Simulation summary

When cubic Ca₃NZn (Pm-3m, no. 221) is calculated with r2SCAN, the energy above hull is 32 meV/atom, the cohesive energy is 3.11 eV/atom and the density is 2.87 g/cm³.